DFT results

Formula, Space group, Functional, Remark, Result
CuPN2, I-42d, r2SCAN+rVV10, -, unit cell volume 152.0 Å³; number of atoms in the cell 16; volume per atom 9.500 Å³
lithium strontium titanium oxide (Li2SrTiO4), I-42m, MACE-MPA-0 (machine-learned potential), -, unit cell volume (16 atoms) 200.3 Å³; volume per atom 12.52 Å³
AlB2-type LuB2, P6/mmm, PBE0, -, cell volume V (3 atoms) 33.60 Å³; volume per atom 11.20 Å³
potassium nickel vanadium oxide (K4Ni2VO6), C2/m, PBE+U, -, conventional cell volume 444.3 Å³; number of formula units Z 2
intermetallic ScNb2, I4/mmm, DFT-r2SCAN, -, volume of the conventional unit cell (6 atoms) 120.7 Å³
Ca3PBr3, Pm-3m, PET-OMat-S (machine-learned potential), -, unit cell volume 205.1 Å³; number of atoms in the cell 7
In4N2PAs, Cm, DFT-PBEsol, -, unit cell volume 329.6 Å³; number of formula units Z 2
KCuO2, Cmcm, DFT-HSE06, -, unit cell volume 281.1 Å³; number of atoms in the cell 16; volume per atom 17.57 Å³
CsLu7S11, Cmce, vdW-DF3-opt2, -, unit cell volume (Z = 8) 3757 Å³; volume per atom 24.72 Å³
Cs3RbH2, R-3m, r2SCAN+rVV10, -, "unit cell volume (hexagonal axes, 36 atoms) 1801 Å³"
GaAl3As4, P-43m, PET-OMat-S (machine-learned potential), -, unit cell volume (8 atoms) 188.9 Å³
potassium yttrium oxide (KYO2), R-3m, DFT-PBEsol, -, "volume of the conventional unit cell (hexagonal axes, 12 atoms) 188.9 Å³"
intermetallic Zn3Al, Pm-3m, WC, -, cell volume 56.95 Å³; number of formula units Z 1; volume per atom 14.24 Å³
In4GaAsSb4, R3m, vdW-DF-cx, -, volume of the conventional unit cell (hexagonal axes) 992.3 Å³; number of atoms in the cell 30
lithium lead silicide (Li2PbSi), P6_3/mmc, CHGNet 0.3.0 (machine-learned potential), -, volume of the conventional unit cell 171.6 Å³; number of atoms in the cell 8
scandium copper sulfide (ScCuS2), P3m1, DFT-PBEsol, -, unit cell volume 70.24 Å³; number of atoms in the cell 4
KAuC2N2, R-3m, PET-OMAD-S (machine-learned potential), -, conventional cell volume (hexagonal axes) 404.5 Å³; number of atoms in the cell 18; volume per atom 22.47 Å³
intermetallic Ta3NbW2Ag2, Pmm2, DFT-HSE06, -, unit-cell volume 138.8 Å³; number of atoms in the cell 8
intermetallic MgTi4Ni5Pd10, P4/m, DFT-r2SCAN, -, cell volume (Z = 1) 274.8 Å³; volume per atom 13.74 Å³
intermetallic AcAu4Zn6, P-6m2, DFT-r2SCAN, -, cell volume V 202.5 Å³; number of formula units Z 1
defect chalcopyrite HgGa2S4, -, PBE+D3, -, unit cell volume 313.3 Å³; number of atoms in the cell 14; volume per atom 22.38 Å³
cerium palladium platinum nitride (Ce4PdPtN4), Cmmm, DFT-r2SCAN, -, cell volume (Z = 2) 322.2 Å³; volume per atom 16.11 Å³
AuIn2S, R-3m, DFT-r2SCAN, -, "volume of the conventional unit cell (hexagonal axes, Z = 3) 262.6 Å³"
PbSiP, P-3m1, optB86b-vdW, -, unit cell volume (Z = 2) 143.5 Å³
NaBaMnRuO6, F-43m, DFT-r2SCAN, -, cell volume (Z = 4) 460.0 Å³; volume per atom 11.50 Å³
Sb2Sc2Se3STe2, Cm, r2SCAN+D3(BJ), -, unit cell volume 549.6 Å³; number of atoms in the cell 20
LiBF4, I4_1/a, r2SCAN0, -, unit-cell volume 256.1 Å³; number of formula units Z 4
La6SbAs3Se2, C2, r2SCAN+SOC, -, unit cell volume (24 atoms) 725.4 Å³
nickel scandium oxide (NiSc2O5), P4_2/mbc, r2SCAN+U, -, unit cell volume (Z = 4) 347.2 Å³
GeSnO4, Cmmm, rigid-ion Morse (force field), -, unit-cell volume 127.6 Å³; number of formula units Z 2
YbTaO4, C2/c, DFT-PBE, -, unit cell volume 295.0 Å³; number of atoms in the cell 24
fcc Fe, -, PET-OMat-S (machine-learned potential), not the ground state, unit cell volume 41.32 Å³; number of atoms in the cell 4; volume per atom 10.33 Å³